Simulation summary

NbGeSb [P4/nmm] by r2SCAN → r2SCAN resistivity of a square wire of width 8 nm at 300 K 86.5 micro-ohm cm
MgPd6Cu2 [P42/mnm] by r2SCAN → r2SCAN resistivity of a square wire of width 8 nm at 300 K 22.3 micro-ohm cm
InHf4N3 [R3m] by r2SCAN → r2SCAN resistivity of a square wire of width 8 nm at 300 K 65.7 micro-ohm cm